Calculated properties

strontium copper oxide (SrCu$_2$O$_2$) (No. 141)
functional: HSE06
electronic permittivity: 4.71
lowest optical vibration at Γ: 68 cm⁻¹
highest vibration at Γ, with the longitudinal shift: 651 cm⁻¹

ZnInON (No. 26)
functional: HSE06
electronic permittivity: 5.39
refractive index: 2.32
birefringence: 0.033
reflectance below the gap: 0.158
electronic polarisability: 7.84 Å³ per formula unit

o'-P2O5 (Pnma)
functional: HSE06
electronic permittivity: 2.58
refractive index: 1.61
birefringence: 0.026
reflectance below the gap: 0.054
electronic polarisability: 6.53 Å³ per formula unit
observed: refractive index = 1.529 (orthorhombic, form of density 3.05 g/cm3); P2O5 (tetragonal): size of the birefringence = 0.025

Sr3FeRhO6 (R-3c)
functional: r2SCAN+U and HSE06
electronic permittivity: 4.50
ionic permittivity: 9.56
refractive index: 2.12
birefringence: 0.345
reflectance below the gap: 0.129
electronic polarisability: 18.8 Å³ per formula unit

manganese hafnium tungsten oxide (Mn$_2$HfWO$_8$) (No. 65)
functional: HSE06
electronic permittivity: 5.12
refractive index: 2.26
birefringence: 0.429
reflectance below the gap: 0.150
electronic polarisability: 19.0 Å³ per formula unit

cubic K$_2$SiF$_6$
functional: r2SCAN
electronic permittivity: 1.86
ionic permittivity: 3.12
refractive index: 1.36
birefringence: 0.000
reflectance below the gap: 0.024
electronic polarisability: 6.92 Å³ per formula unit
observed: refractive index = 1.3391 (I1_1 type, at 589 nm)

AuCrGeSe$_3$ (No. 63)
functional: r2SCAN and PBEsol+U
electronic permittivity: 23.9
ionic permittivity: 20.5
refractive index: 4.89
birefringence: 1.147
reflectance below the gap: 0.436
electronic polarisability: 27.3 Å³ per formula unit

Ba2BiFeO5 (Cmc21)
functional: r2SCAN+U and HSE06
remark: has imaginary modes
electronic permittivity: 4.29
refractive index: 2.07
birefringence: 0.146
reflectance below the gap: 0.122
electronic polarisability: 19.6 Å³ per formula unit
highest polar longitudinal frequency: 651 cm-1

gallium oxide (GaO) (No. 44)
functional: HSE06
electronic permittivity: 3.87
refractive index: 1.97
birefringence: 0.217
reflectance below the gap: 0.106
electronic polarisability: 3.57 Å³ per formula unit

rubidium palladium fluoride (Rb$_2$PdF$_6$) (No. 225)
functional: r2SCAN
electronic permittivity: 2.27
ionic permittivity: 2.62
refractive index: 1.51
birefringence: 0.000
reflectance below the gap: 0.041
electronic polarisability: 11.0 Å³ per formula unit

InSbSe$_3$ (No. 62)
functional: r2SCAN and r2SCAN+rVV10
electronic permittivity: 10.6
ionic permittivity: 18.7
refractive index: 3.26
birefringence: 0.377
reflectance below the gap: 0.282
electronic polarisability: 24.7 Å³ per formula unit

B1 MgS
functional: r2SCAN
electronic permittivity: 4.90
ionic permittivity: 9.62
refractive index: 2.21
birefringence: 0.000
reflectance below the gap: 0.143
electronic polarisability: 4.75 Å³ per formula unit
observed: electronic permittivity = 5.11 (rock-salt), refractive index = 2.271 (at 589 nm, 298 K)

copper indium gallium sulfide (Cu$_2$InGaS$_4$) (No. 82)
functional: r2SCAN
electronic permittivity: 7.88
ionic permittivity: 2.65
refractive index: 2.81
birefringence: 0.015
reflectance below the gap: 0.225
electronic polarisability: 26.4 Å³ per formula unit

potassium manganese sulfide (K$_6$MnS$_4$) (No. 186)
functional: r2SCAN+rVV10 and HSE06
electronic permittivity: 3.25
ionic permittivity: 3.21
refractive index: 1.80
birefringence: 0.014
reflectance below the gap: 0.082
electronic polarisability: 32.4 Å³ per formula unit

AlC$_4$N$_2$H$_4$Br$_3$ (No. 15)
functional: r2SCAN and r2SCAN+rVV10
electronic permittivity: 3.13
ionic permittivity: 1.20
refractive index: 1.77
birefringence: 0.105
reflectance below the gap: 0.077
electronic polarisability: 20.9 Å³ per formula unit

NaNiAsO$_4$ (No. 148)
functional: r2SCAN+U and HSE06
electronic permittivity: 2.81
ionic permittivity: 6.74
refractive index: 1.68
birefringence: 0.093
reflectance below the gap: 0.064
electronic polarisability: 8.42 Å³ per formula unit